DFT results

crystal & space group & method & result \\
\hline
tetragonal Ca₂Cu₄Zn₃Ga & P-4m2 & DFT-r2SCAN & imaginary part of the dielectric constant due to interband transitions at 0.5 eV 108; imaginary part of the dielectric constant due to interband transitions at 0.75 eV 73; imaginary part of the dielectric constant due to interband transitions at 1 eV 41; imaginary part of the dielectric constant due to interband transitions at 1.25 eV 29; imaginary part of the dielectric constant due to interband transitions at 1.5 eV 21; imaginary part of the dielectric constant due to interband transitions at 2 eV 8.9 \\
tetragonal ZrTi₂Pd & P4/mmm & DFT-r2SCAN & imaginary part of the dielectric constant due to interband transitions at 0.5 eV 96; imaginary part of the dielectric constant due to interband transitions at 0.75 eV 71; imaginary part of the dielectric constant due to interband transitions at 1 eV 42; imaginary part of the dielectric constant due to interband transitions at 1.25 eV 38; imaginary part of the dielectric constant due to interband transitions at 1.5 eV 36; imaginary part of the dielectric constant due to interband transitions at 2 eV 21 \\
tetragonal CaCu₄P₃ & P4/mmm & DFT-r2SCAN & imaginary part of the dielectric constant due to interband transitions at 0.5 eV 33; imaginary part of the dielectric constant due to interband transitions at 0.75 eV 14; imaginary part of the dielectric constant due to interband transitions at 1 eV 7.3; imaginary part of the dielectric constant due to interband transitions at 1.25 eV 4.1; imaginary part of the dielectric constant due to interband transitions at 1.5 eV 5.9; imaginary part of the dielectric constant due to interband transitions at 2 eV 8.0 \\
MgNiGa6 & R-3m & DFT-r2SCAN & imaginary part of the dielectric constant due to interband transitions at 0.5 eV 97; imaginary part of the dielectric constant due to interband transitions at 0.75 eV 117; imaginary part of the dielectric constant due to interband transitions at 1 eV 102; imaginary part of the dielectric constant due to interband transitions at 1.25 eV 54; imaginary part of the dielectric constant due to interband transitions at 1.5 eV 34; imaginary part of the dielectric constant due to interband transitions at 2 eV 29 \\
Ca2AgAu3Sn4 & P-4m2 & DFT-r2SCAN & imaginary part of the dielectric constant due to interband transitions at 3 eV 14; imaginary part of the dielectric constant due to interband transitions at 5 eV 5.9 \\
Sr2Pt4Ga3Sn & P-4m2 & DFT-r2SCAN & imaginary part of the dielectric constant due to interband transitions at 0.5 eV 96; imaginary part of the dielectric constant due to interband transitions at 0.75 eV 48; imaginary part of the dielectric constant due to interband transitions at 1 eV 37; imaginary part of the dielectric constant due to interband transitions at 1.25 eV 30; imaginary part of the dielectric constant due to interband transitions at 1.5 eV 20; imaginary part of the dielectric constant due to interband transitions at 2 eV 15 \\
tetragonal MgAg₄Al₂ & I4/mmm & DFT-r2SCAN & imaginary part of the dielectric constant due to interband transitions at 0.5 eV 49; imaginary part of the dielectric constant due to interband transitions at 0.75 eV 33; imaginary part of the dielectric constant due to interband transitions at 1 eV 23; imaginary part of the dielectric constant due to interband transitions at 1.25 eV 18; imaginary part of the dielectric constant due to interband transitions at 1.5 eV 20; imaginary part of the dielectric constant due to interband transitions at 2 eV 24 \\
orthorhombic Sc₅Ru₆Sb & Immm & DFT-r2SCAN & imaginary part of the dielectric constant due to interband transitions at 3 eV 15; imaginary part of the dielectric constant due to interband transitions at 5 eV 15 \\
orthorhombic La₃SnS₂ & Immm & r2SCAN+rVV10 & imaginary part of the dielectric constant due to interband transitions at 0.5 eV 9.4; imaginary part of the dielectric constant due to interband transitions at 0.75 eV 7.7; imaginary part of the dielectric constant due to interband transitions at 1 eV 12; imaginary part of the dielectric constant due to interband transitions at 1.25 eV 10; imaginary part of the dielectric constant due to interband transitions at 1.5 eV 9.3; imaginary part of the dielectric constant due to interband transitions at 2 eV 8.7 \\
tetragonal Ca₂TaPt₃Si₄ & P-4m2 & DFT-r2SCAN & imaginary part of the dielectric constant due to interband transitions at 3 eV 9.3; imaginary part of the dielectric constant due to interband transitions at 5 eV 8.2 \\
orthorhombic Rh₂TaIn & Pmmm & DFT-r2SCAN & imaginary part of the dielectric constant due to interband transitions at 3 eV 15; imaginary part of the dielectric constant due to interband transitions at 5 eV 14 \\
Ti2Ni-type Hf₂Co & - & DFT-r2SCAN & imaginary part of the dielectric constant due to interband transitions at 0.5 eV 47; imaginary part of the dielectric constant due to interband transitions at 0.75 eV 42; imaginary part of the dielectric constant due to interband transitions at 1 eV 55; imaginary part of the dielectric constant due to interband transitions at 1.25 eV 36; imaginary part of the dielectric constant due to interband transitions at 1.5 eV 26; imaginary part of the dielectric constant due to interband transitions at 2 eV 27 \\
MgZrRh2 & P4/mmm & DFT-r2SCAN & imaginary part of the dielectric constant due to interband transitions at 3 eV 14; imaginary part of the dielectric constant due to interband transitions at 5 eV 11 \\
AgIn4Sn4 & I-42m & DFT-r2SCAN & imaginary part of the dielectric constant due to interband transitions at 3 eV 5.2; imaginary part of the dielectric constant due to interband transitions at 5 eV 3.5 \\
hexagonal Sr₂CaSi₆ & P6/mmm & DFT-r2SCAN & imaginary part of the dielectric constant due to interband transitions at 3 eV 9.7; imaginary part of the dielectric constant due to interband transitions at 5 eV 9.0 \\
tetragonal TiNi₁₅Ge₄ & P4/mmm & DFT-r2SCAN & imaginary part of the dielectric constant due to interband transitions at 0.5 eV 38; imaginary part of the dielectric constant due to interband transitions at 0.75 eV 60; imaginary part of the dielectric constant due to interband transitions at 1 eV 56; imaginary part of the dielectric constant due to interband transitions at 1.25 eV 70; imaginary part of the dielectric constant due to interband transitions at 1.5 eV 58; imaginary part of the dielectric constant due to interband transitions at 2 eV 27 \\
orthorhombic Y₂Ni₄In₃ & Cmce & DFT-r2SCAN & imaginary part of the dielectric constant due to interband transitions at 3 eV 12; imaginary part of the dielectric constant due to interband transitions at 5 eV 7.5 \\
tetragonal SrAgAu₂Ga & I-4m2 & DFT-r2SCAN & imaginary part of the dielectric constant due to interband transitions at 0.5 eV 65; imaginary part of the dielectric constant due to interband transitions at 0.75 eV 55; imaginary part of the dielectric constant due to interband transitions at 1 eV 37; imaginary part of the dielectric constant due to interband transitions at 1.25 eV 27; imaginary part of the dielectric constant due to interband transitions at 1.5 eV 19; imaginary part of the dielectric constant due to interband transitions at 2 eV 12 \\
monoclinic zirconium ditelluride & C2/m & r2SCAN+rVV10 & imaginary part of the dielectric constant due to interband transitions at 3 eV 17; imaginary part of the dielectric constant due to interband transitions at 5 eV 11 \\
monoclinic Pt₈ZnAl₂ & C2/m & DFT-r2SCAN & imaginary part of the dielectric constant due to interband transitions at 0.5 eV 85; imaginary part of the dielectric constant due to interband transitions at 0.75 eV 57; imaginary part of the dielectric constant due to interband transitions at 1 eV 44; imaginary part of the dielectric constant due to interband transitions at 1.25 eV 42; imaginary part of the dielectric constant due to interband transitions at 1.5 eV 35; imaginary part of the dielectric constant due to interband transitions at 2 eV 25 \\
tetragonal HfZrNi₂Cu₂In₂ & P-4m2 & DFT-r2SCAN & imaginary part of the dielectric constant due to interband transitions at 0.5 eV 6.5; imaginary part of the dielectric constant due to interband transitions at 0.75 eV 37; imaginary part of the dielectric constant due to interband transitions at 1 eV 39; imaginary part of the dielectric constant due to interband transitions at 1.25 eV 29; imaginary part of the dielectric constant due to interband transitions at 1.5 eV 23; imaginary part of the dielectric constant due to interband transitions at 2 eV 13 \\
tetragonal Nd₂Ni₂In & P4/mbm & DFT-r2SCAN & imaginary part of the dielectric constant due to interband transitions at 0.5 eV 91; imaginary part of the dielectric constant due to interband transitions at 0.75 eV 60; imaginary part of the dielectric constant due to interband transitions at 1 eV 34; imaginary part of the dielectric constant due to interband transitions at 1.25 eV 25; imaginary part of the dielectric constant due to interband transitions at 1.5 eV 26; imaginary part of the dielectric constant due to interband transitions at 2 eV 19 \\
LaScMg6 & P4/mmm & DFT-r2SCAN & imaginary part of the dielectric constant due to interband transitions at 3 eV 10; imaginary part of the dielectric constant due to interband transitions at 5 eV 5.4 \\
tetragonal Fe₃Co₄Zn & P4/mmm & DFT-r2SCAN & imaginary part of the dielectric constant due to interband transitions at 3 eV 20; imaginary part of the dielectric constant due to interband transitions at 5 eV 4.8 \\